NiAlSn [F-43m] by r2SCAN meta-GGA -> average volume per atom 17.1 Å³/atom
AlScN2 [C2/m] by SevenNet-0 (machine-learned potential) -> average volume per atom 10.2 Å³/atom
CrFe5Al4 [P4/mmm] by r2SCAN meta-GGA -> average volume per atom 12.3 Å³/atom
RbAgC2 [P4/mmm] by DFT (PBEsol) -> average volume per atom 26.1 Å³/atom
BeCu3O4 [P-43m] by AM05 -> average volume per atom 9.9 Å³/atom
BaPd2P3 [P2_1/c] by r2SCAN meta-GGA -> average volume per atom 22.6 Å³/atom
TaVRh6 [P4/mmm] by r2SCAN meta-GGA -> average volume per atom 13.9 Å³/atom
TaV2Ge6 [C222] by r2SCAN meta-GGA -> average volume per atom 15.0 Å³/atom